{"compound": "monoclinic Ga1 In5 Sb6", "space_group": "Cm", "method": "PET-MAD-S 1.6 (machine-learned potential)", "conventional cell volume [Å³]": 814.0, "number of formula units Z": 2}
{"compound": "Y2Tl3", "space_group": "P4/m", "method": "r2SCAN", "conventional cell volume (Z = 2) [Å³]": 270.8, "volume per atom [Å³]": 27.08}
{"compound": "Zr3Pd4Sb4", "space_group": "I-42m", "method": "PBEsol", "conventional cell volume [Å³]": 492.6, "number of atoms in the cell": 22}
{"compound": "tetragonal Be1 Cl4 Li2", "space_group": "I-4", "method": "r2SCANh", "conventional cell volume (Z = 2) [Å³]": 289.4, "volume per atom [Å³]": 20.67}
{"compound": "Li2GeS3", "space_group": "Cc", "method": "PBE", "conventional cell volume [Å³]": 501.4, "number of formula units Z": 4, "volume per atom [Å³]": 20.89}
{"compound": "monoclinic Ba6 Ga4 O15 Sc2", "space_group": "P2/c", "method": "r2SCAN", "conventional cell volume (54 atoms) [Å³]": 833.2, "volume per atom [Å³]": 15.43}
{"compound": "rhombohedral Bi1 Mg3 Rh3", "space_group": "R-3m", "method": "r2SCAN", "conventional cell volume (hexagonal axes, Z = 3) [Å³]": 371.1}
{"compound": "HgAu2Se2", "space_group": "P41212", "method": "r2SCAN+rVV10", "conventional cell volume [Å³]": 513.0, "number of atoms in the cell": 20}
{"compound": "AlB2-type TiB₂", "space_group": "P6/mmm", "method": "PBE", "conventional cell volume (3 atoms) [Å³]": 25.70}
{"compound": "trigonal S7 Se1 Ta4", "space_group": "P-3m1", "method": "r2SCAN+rVV10", "conventional cell volume [Å³]": 475.4, "number of formula units Z": 2}
{"compound": "triclinic Co1 F8 Mg2 Zn1", "space_group": "P-1", "method": "MACE-MPA-0 (machine-learned potential)", "conventional cell volume (12 atoms) [Å³]": 142.5, "volume per atom [Å³]": 11.87}
{"compound": "CsK2Ag3C6", "space_group": "C2/m", "method": "r2SCAN", "conventional cell volume (24 atoms) [Å³]": 633.4}
{"compound": "cubic Al7 Cu16 Dy6", "space_group": "Fm-3m", "method": "r2SCAN", "conventional cell volume [Å³]": 1834, "number of formula units Z": 4}
{"compound": "Nd2Te3", "space_group": "Pnma", "method": "r2SCAN+D4", "conventional cell volume (20 atoms) [Å³]": 653.8}
{"compound": "monoclinic Ge2 O6 Sn1", "space_group": "C2", "method": "LDA", "conventional cell volume [Å³]": 247.1, "number of formula units Z": 2}
{"compound": "wurtzite InP", "method": "AM05", "conventional cell volume (Z = 2) [Å³]": 103.8}
{"compound": "stannite Cu2CdSnS4", "space_group": "I-42m", "method": "PBEsol", "conventional cell volume (Z = 2) [Å³]": 332.0}
{"compound": "tetragonal As4 Cd1 Ge1 Si1 Zn1", "space_group": "I-4", "method": "r2SCAN+rVV10", "conventional cell volume [Å³]": 368.5, "number of formula units Z": 2, "volume per atom [Å³]": 23.03}
{"compound": "tetragonal B2 H8 O8 Sr1", "space_group": "P4/nnc", "method": "r2SCAN+rVV10", "conventional cell volume (Z = 2) [Å³]": 350.0}
{"compound": "tetragonal Ca2 H4 Rh1", "space_group": "I4/mmm", "method": "r2SCAN", "conventional cell volume [Å³]": 182.1, "number of formula units Z": 2}
{"compound": "orthorhombic Ag2 Hg6 Sr1", "space_group": "Immm", "method": "PBEsol", "conventional cell volume (18 atoms) [Å³]": 436.5}
{"compound": "orthorhombic Al1 Au2 Ga1 O4", "space_group": "Pmma", "method": "BLYP+D3", "conventional cell volume (16 atoms) [Å³]": 194.3, "volume per atom [Å³]": 12.14}
{"compound": "scheelite LiYF₄", "method": "SCAN", "conventional cell volume [Å³]": 283.9, "number of atoms in the cell": 24}
{"compound": "cubic In1 Li1 Pd1 Ru1", "space_group": "F-43m", "method": "WC", "conventional cell volume (Z = 4) [Å³]": 243.2}